First-principles data

| formula | symmetry | theory | cell volume per atom [Å^3/atom] |
|---|---|---|---|
| Y2NiPt3Ge4 | No. 115 | DFT (r2SCAN) | 17.9 |